Simulation summary

crystal & space group & theory & 589 nm refractive index for polarization 13° off the c-axis & n (E ∥ b, λ = 589 nm) & RI at 589 nm (vibration direction 10° from a) \\
\hline
Dy2Hf2Mo7O28 & C2/c, monoclinic & r²SCAN shifted to the HSE06 gap & 1.97 & 1.98 & 1.99 \\